crystal  space group  method  result
MgAl2TiO6  P4/mmm, tetragonal  GGA-PBEsol  unit cell volume (Z = 1) 93.06 Å³
ordered Ga0.5Al1.5O3  R3, rhombohedral  GGA-PBEsol  unit cell volume (hexagonal axes, 30 atoms) 265.3 Å³
SrMn5P3  Cmcm, orthorhombic  r2SCAN meta-GGA  unit cell volume 577.1 Å³; number of atoms in the cell 36
RuNiSn8  I-4c2, tetragonal  vdW-DF-cx  unit cell volume (Z = 4) 920.1 Å³; volume per atom 23.00 Å³